Computed values

r²SCAN gives Ca2Ag5Ga5 (Pmmm) a color coordinate L* of 82, a CIE a* of 0.00, a yellowness (b*) of 0.00 and a C* of 1.
r²SCAN predicts that the Se_{B} defect in monoclinic BInNiRh2 (P2/m) (1 of 6 replaced) has a substitutional energy of 2.58 eV.
HSE06 gives an orthorhombic CdO4S(110) slab (Cmcm) (terminated by a half-occupied layer of Cd over O, from the bulk band edges) a surface ionization potential (IP) of 7.96 eV.
r²SCAN gives monoclinic Al2GePt8 (C2/m) a modulus of the germanium nuclear quadrupole coupling e²Qq/h of 8.87 MHz and a highest NQR transition frequency for Ge of 1.48 MHz.
r²SCAN predicts that orthorhombic Al6Ni6Sc (Immm) has a mean Bader basin volume V_Bader of Sc of 10.9 Å³, a mean Bader basin volume V_Bader of Ni of 17.5 Å³ and a mean Bader basin volume V_Bader of Al of 8.7 Å³.
r2SCAN+rVV10 with HSE06 band edges predicts that C2/c Ta2O5(100) on C2/c SnNb2O6(100) has a ΔEv (film relative to the substrate) of -2.83 eV and a ΔEc (film relative to the substrate) of -0.63 eV.
r²SCAN gives Na3Ga3GeO8 (R-3m) a modulus of the gallium nuclear quadrupole coupling e²Qq/h of 14.2 MHz, a highest NQR transition frequency for Ga of 7.15 MHz, an electric field gradient Vzz at Ge of 2.48 ×10²¹ V/m², a η of the EFG at Ge of 0.00, a modulus of the germanium nuclear quadrupole coupling e²Qq/h of 11.8 MHz and a highest NQR transition frequency for Ge of 1.96 MHz.
r2SCAN+rVV10 predicts that BaSeCl (Immm) has a density-of-states mass of conduction electrons of 2.7 m₀, a NC (300 K) of 1.1e+20 cm⁻³, an energy separation between the two lowest conduction bands of 1.24 eV, a hole eff. mass of 1.7 m₀, a mh* (DOS) of 3.2 m₀ and a 300 K effective density of valence-band states NV of 1.5e+20 cm⁻³.
PBEsol gives AgLiTe (Pnma) (on the lattice of NaLiTe) (remark: without LO-TO splitting) a highest phonon wavenumber at q = 0 (without LO–TO splitting) of 318 cm^-1.
PBEsol predicts that monoclinic ordered Sn0.5Ge0.25Si0.25 (C2) has a mean atomic volume of 27.4 Å^3/atom.
WC gives tetragonal Al2CrZn (I-4m2) a wavenumber of the lowest-lying optical phonon at the Brillouin zone centre (negative if imaginary) of 190.0 cm^-1.
r2SCAN+rVV10 gives Cs(110) [Im-3m] with a TiSi2(010) [Fddd] overlayer a work of separation of 0.849 J/m^2, a shortest nearest-neighbour distance across the interface of 3.45 angstrom and a work function difference (film minus the substrate) of 2.11 eV.
PBEsol gives Zr4N (Cmce) a crystal density of 6.69 g/cm³, a formation energy ΔEcp relative to the most competing phases of 9 meV atom⁻¹ and an electronic density of states at the Fermi level N(EF) of 0.71 per eV per atom.
r²SCAN predicts that EuTl3 (P63/mmc) has a shear modulus of elasticity of 8.5 GPa, a Young's modulus of 23.7 GPa, a Poisson's ratio ν of 0.39, a crystal density of 11.1 g/cm³, a modulus of hydrostatic compression of 36.5 GPa and a universal anisotropic index of 1.1.
HSE06 predicts that the H_{i} defect in monoclinic BaSe2 (C2/c) has an E(+/−) - E_VBM of 0.88 eV and an E_CBM - E(+/−) of 0.76 eV.
r²SCAN gives rhombohedral MgO6Se2Tl2 (R-3m) a hull distance of 0.0 meV atom⁻¹, an energy of cohesion of 3.86 eV atom⁻¹, a crystal density of 6.55 g/cm³ and a formation energy with SOC of -1.286 eV atom⁻¹.
r²SCAN gives rhombohedral Co3Sc2Zn (R-3m) an ε2^inter(3 eV) of 15 and an ε2^inter(5 eV) of 7.3.
LAK gives ZrWN2 (P-6) (-3% biaxial strain in the (0001) plane) a density of states N(E) averaged over approximately EF ± 0.4 eV of 0.144 states/eV per atom.
a dielectric-dependent hybrid with spin–orbit coupling gives a β-Al0.5In0.5GaO3/β-Ga2O3 heterostructure on β-Ga2O3(010) (remark: this method failed a lab check: barrier for holes) a ΔEv (first layer relative to the second layer) of 0.241 eV.
r²SCAN gives the neutral Va_{Ni} defect (next to 4 Co and 8 Ni) in monoclinic Co3Ni5Pd2 (Cm) (30-atom supercell) a mean outward displacement of first-shell atoms from the defect site of -0.029 angstrom and a maximum atomic displacement in the host lattice of 0.062 angstrom.
r²SCAN gives Sc3SeS2 (P63/mmc) an E_f of -2.03 eV atom⁻¹.
SevenNet-0+D3(BJ) (machine-learned potential) predicts that Lu2ScAlO6 (C2/m) has an E_f of -3.53 eV atom⁻¹.
In experiments on CaO3Ti (perovskite, Pnma), the refractive index is 2.34 (at 589 nm). G0W0+BSE predicts that tetragonal CaO3Ti has an electron–hole binding energy of the lowest direct excitonic state of 0.488 eV and a n at 589 nm including e–h interaction of 2.353.
r²SCAN predicts that rhombohedral Al2AsIn2P3 (R3m) has a mean atomic volume of 23.6 Å^3/atom.